- CClN [P4/nmm]: r2SCAN+rVV10 volume of the unit cell 119.2 Å³, number of formula units Z 2, volume per atom 19.87 Å³